Calculated properties

Compound	Space group	Method	Result
YCo$_2$NiB	P4/mmm, no. 123	DFT (r2SCAN)	field gradient Vzz (Y) 1.93 ×10²¹ V/m²; field gradient's asymmetry (Y) 0.29; field gradient Vzz (Co) -2.07 ×10²¹ V/m²; field gradient's asymmetry (Co) 0.96; quadrupole coupling size (Co) 21.0 MHz; highest NQR line (Co) 4.05 MHz
CsKPbSe2	C2/m	r²SCAN+rVV10	field gradient Vzz (Cs) -8.17 ×10²¹ V/m²; field gradient's asymmetry (Cs) 0.61; quadrupole coupling size (Cs) 0.678 MHz; highest NQR line (Cs) 0.140 MHz; field gradient Vzz (K) 2.47 ×10²¹ V/m²; field gradient's asymmetry (K) 0.25
Ac$_2$NpO$_5$	C2/c, no. 15	r²SCAN+U	field gradient Vzz (Ac) 40.6 ×10²¹ V/m²; field gradient's asymmetry (Ac) 0.10
PbZnInBr5	C2/c	r²SCAN+rVV10	field gradient Vzz (In) 6.33 ×10²¹ V/m²; field gradient's asymmetry (In) 0.51; quadrupole coupling size (In) 118 MHz; highest NQR line (In) 19.3 MHz
Na$_2$SrZrCl$_8$	P2/m, no. 10	r²SCAN+rVV10	field gradient Vzz (Na) 0.59 ×10²¹ V/m²; field gradient's asymmetry (Na) 0.29; quadrupole coupling size (Na) 1.48 MHz; highest NQR line (Na) 0.751 MHz; field gradient Vzz (Sr) -10.6 ×10²¹ V/m²; field gradient's asymmetry (Sr) 0.56
CaLa$_5$Ga$_6$	Cmmm, no. 65	DFT (r2SCAN)	field gradient Vzz (Ca) -0.39 ×10²¹ V/m²; field gradient's asymmetry (Ca) 0.67; quadrupole coupling size (Ca) 0.387 MHz; highest NQR line (Ca) 0.079 MHz
BaSc2F8	C2	DFT (r2SCAN)	field gradient Vzz (Ba) -3.14 ×10²¹ V/m²; field gradient's asymmetry (Ba) 0.50; quadrupole coupling size (Ba) 17.9 MHz; highest NQR line (Ba) 9.34 MHz; field gradient Vzz (Sc) -1.80 ×10²¹ V/m²; field gradient's asymmetry (Sc) 0.83
C$_{15}$H$_{12}$N$_2$O$_2$S	P2$_1$, no. 4	r²SCAN+rVV10	field gradient Vzz (S) 21.4 ×10²¹ V/m²; field gradient's asymmetry (S) 0.80; quadrupole coupling size (S) 35.9 MHz; highest NQR line (S) 19.8 MHz
Ba$_2$PdF$_6$	Cmce, no. 64	DFT (r2SCAN)	field gradient Vzz (Ba) 5.06 ×10²¹ V/m²; field gradient's asymmetry (Ba) 0.35; quadrupole coupling size (Ba) 28.9 MHz; highest NQR line (Ba) 14.7 MHz
monoclinic GePO₃F	P2₁/c	r²SCAN+rVV10	field gradient Vzz (F) 17.0 ×10²¹ V/m²; field gradient's asymmetry (F) 0.01
MgHf4Rh5	P4/mmm	DFT (r2SCAN)	field gradient Vzz (Mg) -0.07 ×10²¹ V/m²; field gradient's asymmetry (Mg) 0.00; quadrupole coupling size (Mg) 0.321 MHz; highest NQR line (Mg) 0.096 MHz
aluminium trifluoride	Im$\bar{3}$, no. 204	DFT (r2SCAN)	field gradient Vzz (Al) -0.026 ×10²¹ V/m²; field gradient's asymmetry (Al) 0.00; quadrupole coupling size (Al) 0.091 MHz; highest NQR line (Al) 0.027 MHz; field gradient Vzz (F) 12.2 ×10²¹ V/m²; field gradient's asymmetry (F) 0.07
NbVSe$_5$	P2$_1$/m, no. 11	r²SCAN+rVV10	field gradient Vzz (Nb) -2.39 ×10²¹ V/m²; field gradient's asymmetry (Nb) 0.79; quadrupole coupling size (Nb) 18.5 MHz; highest NQR line (Nb) 2.92 MHz; field gradient Vzz (V) -0.95 ×10²¹ V/m²; field gradient's asymmetry (V) 0.89
Rb$_2$Ag$_2$ZrSe$_3$S	P1, no. 1	r²SCAN+rVV10	field gradient Vzz (Zr) -1.26 ×10²¹ V/m²; field gradient's asymmetry (Zr) 0.09; quadrupole coupling size (Zr) 5.37 MHz; highest NQR line (Zr) 1.61 MHz; field gradient Vzz (S) 5.52 ×10²¹ V/m²; field gradient's asymmetry (S) 0.69
Ca2Ru2Ge2C	C2/m	DFT (r2SCAN)	field gradient Vzz (Ca) -0.50 ×10²¹ V/m²; field gradient's asymmetry (Ca) 0.89; quadrupole coupling size (Ca) 0.493 MHz; highest NQR line (Ca) 0.097 MHz; field gradient Vzz (Ru) 2.14 ×10²¹ V/m²; field gradient's asymmetry (Ru) 0.55
TlSrIO$_6$	P$\bar{3}$1c, no. 163	DFT (r2SCAN)	field gradient Vzz (I) 1.63 ×10²¹ V/m²; field gradient's asymmetry (I) 0.00; quadrupole coupling size (I) 27.1 MHz; highest NQR line (I) 8.12 MHz; field gradient Vzz (O) 13.7 ×10²¹ V/m²; field gradient's asymmetry (O) 0.58
Y$_2$NiRhAl	Imm2, no. 44	DFT (r2SCAN)	field gradient Vzz (Y) -4.89 ×10²¹ V/m²; field gradient's asymmetry (Y) 0.97; field gradient Vzz (Ni) 5.39 ×10²¹ V/m²; field gradient's asymmetry (Ni) 0.68; quadrupole coupling size (Ni) 21.1 MHz; highest NQR line (Ni) 11.3 MHz
FeNi$_6$Al$_3$	P2$_1$/m, no. 11	DFT (r2SCAN)	field gradient Vzz (Fe) -1.10 ×10²¹ V/m²; field gradient's asymmetry (Fe) 0.02
Sr$_2$Rh$_5$Bi$_4$	Fmmm, no. 69	DFT (r2SCAN)	field gradient Vzz (Sr) 2.38 ×10²¹ V/m²; field gradient's asymmetry (Sr) 0.70; quadrupole coupling size (Sr) 17.5 MHz; highest NQR line (Sr) 2.80 MHz; field gradient Vzz (Bi) -40.7 ×10²¹ V/m²; field gradient's asymmetry (Bi) 0.58
Y$_5$Ir$_2$Sb	I4/mcm, no. 140	DFT (r2SCAN)	field gradient Vzz (Sb) -1.64 ×10²¹ V/m²; field gradient's asymmetry (Sb) 0.00; quadrupole coupling size (Sb) 21.6 MHz; highest NQR line (Sb) 6.47 MHz
Cs2AgCl2F2	Cmce	r²SCAN+rVV10	field gradient Vzz (Cl) 13.7 ×10²¹ V/m²; field gradient's asymmetry (Cl) 0.07; quadrupole coupling size (Cl) 27.1 MHz; highest NQR line (Cl) 13.6 MHz; field gradient Vzz (F) 12.6 ×10²¹ V/m²; field gradient's asymmetry (F) 0.13
CaInAlS4	Cmcm	DFT (r2SCAN)	field gradient Vzz (Ca) 1.18 ×10²¹ V/m²; field gradient's asymmetry (Ca) 0.98; quadrupole coupling size (Ca) 1.17 MHz; highest NQR line (Ca) 0.224 MHz; field gradient Vzz (In) 7.93 ×10²¹ V/m²; field gradient's asymmetry (In) 0.63
HfCrSi	P4/nmm, no. 129	DFT (r2SCAN)	field gradient Vzz (Hf) -5.80 ×10²¹ V/m²; field gradient's asymmetry (Hf) 0.00; quadrupole coupling size (Hf) 472 MHz; highest NQR line (Hf) 101 MHz; field gradient Vzz (Cr) 0.81 ×10²¹ V/m²; field gradient's asymmetry (Cr) 0.00
Na3YPu2S6	C2/m	DFT (r2SCAN)	field gradient Vzz (Y) 1.61 ×10²¹ V/m²; field gradient's asymmetry (Y) 0.10
filled skutterudite BaFe$_4$P$_{12}$	-	DFT (r2SCAN)	field gradient Vzz (P) -6.25 ×10²¹ V/m²; field gradient's asymmetry (P) 0.69
AcIrF$_7$	P2$_1$, no. 4	DFT (r2SCAN)	field gradient Vzz (Ac) 28.5 ×10²¹ V/m²; field gradient's asymmetry (Ac) 0.35
Cr$_2$RuN	R3m, no. 160	DFT (r2SCAN)	field gradient Vzz (Ru) -3.06 ×10²¹ V/m²; field gradient's asymmetry (Ru) 0.71; quadrupole coupling size (Ru) 34.0 MHz; highest NQR line (Ru) 9.44 MHz; field gradient Vzz (N) 0.67 ×10²¹ V/m²; field gradient's asymmetry (N) 0.13
NaAl(PO4)F	C2/c	DFT (r2SCAN)	field gradient Vzz (Na) 1.57 ×10²¹ V/m²; field gradient's asymmetry (Na) 0.33; quadrupole coupling size (Na) 3.94 MHz; highest NQR line (Na) 2.01 MHz; field gradient Vzz (Al) 1.36 ×10²¹ V/m²; field gradient's asymmetry (Al) 0.67
Fr$_2$AmF$_6$	P$\bar{3}$m1, no. 164	DFT (r2SCAN)	field gradient Vzz (Fr) -8.17 ×10²¹ V/m²; field gradient's asymmetry (Fr) 0.07; field gradient Vzz (F) 5.29 ×10²¹ V/m²; field gradient's asymmetry (F) 0.11
CaLaIr$_2$Zn	Imm2, no. 44	DFT (r2SCAN)	field gradient Vzz (Ca) -3.73 ×10²¹ V/m²; field gradient's asymmetry (Ca) 0.84; quadrupole coupling size (Ca) 3.68 MHz; highest NQR line (Ca) 0.728 MHz; field gradient Vzz (La) -12.9 ×10²¹ V/m²; field gradient's asymmetry (La) 0.51
K2HgTeSe	P21/m	r²SCAN+rVV10	field gradient Vzz (Te) 29.6 ×10²¹ V/m²; field gradient's asymmetry (Te) 0.81; field gradient Vzz (Se) 34.6 ×10²¹ V/m²; field gradient's asymmetry (Se) 0.24
V3O5F	P2/m	r²SCAN+U	field gradient Vzz (F) -8.12 ×10²¹ V/m²; field gradient's asymmetry (F) 0.66